- Mn5Ru6Ga (Cmmm): r2SCAN + spin-orbit coupling spin magnetisation 1.08 T